DFT results

crystal  symmetry  functional  remark  highest Γ-point phonon frequency [1/cm]
MnTiGeO5  Pnnm  r2SCAN+U  without LO-TO splitting  924
RbFeMo<sub>2</sub>O<sub>8</sub>  P-3m1, #164  vdW-DF-cx  without LO-TO splitting  936